compound; symmetry; method; result
CaBi2S4; C2/m; SevenNet-0 (machine-learned potential); unit-cell volume (Z = 2) 402.1 Å³
Ni2GeSi; P21/m, monoclinic; PW91; unit-cell volume (8 atoms) 104.7 Å³
lutetium monotelluride; P-6m2, hexagonal; LDA; unit-cell volume (Z = 1) 51.37 Å³
BaTb2PdO5; P4/mbm, tetragonal; r2SCAN; "unit-cell volume 251.6 Å³; number of formula units Z 2; volume per atom 13.98 Å³"
NaIrSSe; R3m, rhombohedral; MS-PBEl; unit-cell volume (hexagonal axes, Z = 3) 279.4 Å³
In2AlAs2Sb; C2/m; r2SCAN; "unit-cell volume 276.2 Å³; number of atoms in the cell 12"
Ba2O(O2); I41/amd; r2SCAN; "unit-cell volume 369.4 Å³; number of formula units Z 4; volume per atom 18.47 Å³"
La4Nd2O9; C2/m; r2SCAN; unit-cell volume (Z = 2) 495.9 Å³